Computed values

* orthorhombic CdGeAsP in I212121: r²SCAN mean Bader charge (Cd) 0.60 e, mean Bader charge (Ge) 0.66 e, mean Bader charge (As) -0.55 e, mean Bader charge (P) -0.71 e
* tetragonal CaCo2SiSb in I4mm, +1.2% biaxial strain parallel to (001): PBEsol lowest optical phonon at the zone centre (negative if imaginary) 141.6 cm⁻¹
* tetragonal MgHf2Co2Ir2Al in P-4m2: r²SCAN states at Fermi level with spin-orbit coupling 0.28 per eV per atom, cohesive energy with spin-orbit coupling 5.64 eV/atom
* Nd3WO6(BO3) in P63: r²SCAN (remark: 4f levels left out) energy above hull 0.0 meV/atom, density 7.05 g/cm³, formation energy with spin-orbit coupling -3.257 eV/atom
* rutile ruthenium oxide: PBEsol (remark: doubtful: two programs disagree under PBEsol) reflectance at 589 nm 43.05 %, extinction coefficient at 589 nm 1.406, extinction coefficient at 193 nm 1.276
* tetragonal BiGaCrO6 in P42nm, for T = 300 K: r²SCAN cubic forces at classical thermal displacements percent of harmonic 14, four phonon percent of heat carrying phonons scattering 4, tunnelling percent of conductivity 6
* KSmP4O12 in C2/c: r²SCAN field gradient Vzz (K) -1.20 ×10²¹ V/m², field gradient's asymmetry (K) 0.38, quadrupole coupling size (K) 1.75 MHz, highest NQR line (K) 0.894 MHz
* tetragonal ThSnN in P4/nmm, Va(N)⁰, at the N-rich extreme: r²SCAN formation energy 3.11 eV
* trigonal CoNi2Cu2 in P-3m1: r²SCAN permittivity at 633 nm (ε1) -12, permittivity at 633 nm (ε2) 18
* tetragonal CaMg2SbN in P4/mmm: r²SCAN bulk over shear modulus 1.22, longitudinal sound speed 6.27 km/s, transverse sound speed 3.92 km/s, mean sound speed 4.32 km/s, Debye temperature 486 K, minimum lattice thermal conductivity 1.1 W/(m K)
* cubic Sc6Ga2CN in Fm-3m: r²SCAN elastic constant (C11) 251 GPa, elastic constant (C12) 44.2 GPa, elastic constant (C44) 89.2 GPa
* monoclinic HgPdF5 in C2/c: r²SCAN distance to the next valence band of its spin 0.00 eV
* P63/mmc Cr2AlC(10-10) on R-3m SrCN2(11-20): r2SCAN+rVV10 shortest distance across 2.04 Å, interface dipole 1.36 eV
* triclinic C14H14O6 in P-1: r2SCAN with spin–orbit coupling valence spin splitting 0.00 meV, valence spin splitting coefficient α 0.00 eV Å, conduction spin splitting 0.00 meV, conduction spin splitting coefficient α 0.00 eV Å
* trigonal Mg2Al2Se3S2 in P-3m1, for T = 600 K: r2SCAN+rVV10 lattice thermal conductivity 4.0 W/(m K), isotopically pure lattice thermal conductivity 4.1 W/(m K), lattice thermal conductivity in 100 nm grains 3.1 W/(m K), lattice thermal diffusivity 2.2 mm²/s, isochoric heat capacity 1.83 MJ/(m³ K), heat capacity weighted anharmonic linewidth percent of frequency 3.9
* orthorhombic Sc3TaO7 in Cmcm: HSE06 calculated band gap 4.73 eV
* tetragonal La2AgIn8 in P4/mmm: r²SCAN mean Bader charge (La) 1.24 e, mean Bader charge (Ag) -0.56 e, mean Bader charge (In) -0.24 e
* α-gadolinium pyrosilicate: an estimate of Ce³⁺'s light (r2SCAN+U ΔSCF and a learned potential's force constants) estimated Stokes shift of Ce³⁺ 0.33 eV, estimated width of each of Ce³⁺'s two emission bands at 300 K 234 meV
* orthorhombic Ba2SrPd2 in Immm: r²SCAN unscreened plasma energy of free electrons 2.57 eV, least unscreened plasma energy over polarisations 2.19 eV, lowest plasmon 5.45 eV, plasmonic quality −ε1/ε2 at 633 nm 0.03, sunlight absorbed by an opaque piece 52 %, daylight through a 10 nm film 42 %
* KLiF2 in R-3m: r²SCAN mean electronic relative permittivity 1.673, long-wavelength refractive index (mean over directions) 1.294, birefringence (extraordinary less ordinary index) -0.017
* tetragonal HgSnSe in P4/nmm: PET-OMat-S (machine-learned potential) (remark: doubtful: it relaxed to a cell whose proportions differ from the given one's by over 8%) volume 31.6 Å³ per atom
* trigonal BiMgAtO6 in P312: r²SCAN field gradient Vzz (Bi) -7.00 ×10²¹ V/m², field gradient's asymmetry (Bi) 0.00, quadrupole coupling size (Bi) 71.4 MHz, highest NQR line (Bi) 11.9 MHz, field gradient Vzz (Mg) 0.62 ×10²¹ V/m², field gradient's asymmetry (Mg) 0.00
* monoclinic KAg2InF6 in P21/c: r²SCAN mean electron effective mass 0.52 electron masses
* tetragonal TmTaSi in P4/nmm: r²SCAN density 10.46 g/cm³, energy above competing phases -10 meV/atom, states at Fermi level 0.37 per eV per atom